Computed values

[r²SCAN] LaPO4 in P21/c, #14, at T = 600 K: 50% thermal conductivity accumulation frequency at 100 nm grain size = 68 cm^-1, 90% thermal conductivity accumulation frequency at 100 nm grain size = 484 cm^-1
[r²SCAN] CdSiAsP in I212121, #24, at T = 300 K: 50% thermal conductivity accumulation frequency at 100 nm grain size = 51 cm^-1, 90% thermal conductivity accumulation frequency at 100 nm grain size = 172 cm^-1
[r²SCAN] 2-MnP4, at T = 300 K: 50% thermal conductivity accumulation frequency at 100 nm grain size = 187 cm^-1, 90% thermal conductivity accumulation frequency at 100 nm grain size = 302 cm^-1
[r²SCAN+U] Ba2FeNbO6 in P63/mmc, #194, at T = 300 K: 50% thermal conductivity accumulation frequency at 100 nm grain size = 66 cm^-1, 90% thermal conductivity accumulation frequency at 100 nm grain size = 238 cm^-1
[r²SCAN+rVV10] Sr4SeS3 in P4/mmm, at 300 K: 50% thermal conductivity accumulation frequency at 100 nm grain size = 82 cm^-1, 90% thermal conductivity accumulation frequency at 100 nm grain size = 139 cm^-1
[r²SCAN] Hf5Ge4 in Pnma, at 300 K: 50% thermal conductivity accumulation frequency at 100 nm grain size = 52 cm^-1, 90% thermal conductivity accumulation frequency at 100 nm grain size = 111 cm^-1
[r²SCAN] Dy2HfS5 in Pnma, at 600 K: 50% thermal conductivity accumulation frequency at 100 nm grain size = 50 cm^-1, 90% thermal conductivity accumulation frequency at 100 nm grain size = 126 cm^-1
[r²SCAN] SrZnOS in Cmc21, at 300 K: 50% thermal conductivity accumulation frequency at 100 nm grain size = 72 cm^-1, 90% thermal conductivity accumulation frequency at 100 nm grain size = 153 cm^-1
[r²SCAN] Ca3AlN3 in Cmce, #64, at T = 300 K: 50% thermal conductivity accumulation frequency at 100 nm grain size = 87 cm^-1, 90% thermal conductivity accumulation frequency at 100 nm grain size = 242 cm^-1
[r²SCAN] MgNb4O10 in P1, #1, at T = 300 K: 50% thermal conductivity accumulation frequency at 100 nm grain size = 84 cm^-1, 90% thermal conductivity accumulation frequency at 100 nm grain size = 241 cm^-1
[r²SCAN] AgMgAsO4 in I-4, at 300 K: 50% thermal conductivity accumulation frequency at 100 nm grain size = 44 cm^-1, 90% thermal conductivity accumulation frequency at 100 nm grain size = 290 cm^-1
[r²SCAN+U] InMoO4 in C2/c, #15, at T = 300 K: 50% thermal conductivity accumulation frequency at 100 nm grain size = 88 cm^-1, 90% thermal conductivity accumulation frequency at 100 nm grain size = 348 cm^-1